Computed values

DFT-PBEsol gives Al substituting for Si (site 1 of 8) in TaNbSi4 (P2) (8.33% Al) an electronic density of states near the Fermi level (within about 0.4 eV) of 0.293 states/eV per atom.
CHGNet 0.3.0 (machine-learned potential) predicts that rock-salt barium sulfide (-2.4% (110) biaxial strain, out-of-plane dimension fixed) has an energy difference ΔE with respect to the unstrained lattice of 11.01 meV per atom and an avg. in-plane stress (+ = tension) of -2.272 GPa.
r²SCAN+rVV10 predicts that BiMoI4Br2 (C2) has a maximum local magnetic moment of 2.16 Bohr magnetons, a saturation magnetization of 0.00 T and an energy by which FM order is favored over the best competing order of -7 meV per magnetic atom.
DFT (r2SCAN) predicts that LiCo2O4 (P2/m) has a formation enthalpy of -1.48 eV atom⁻¹.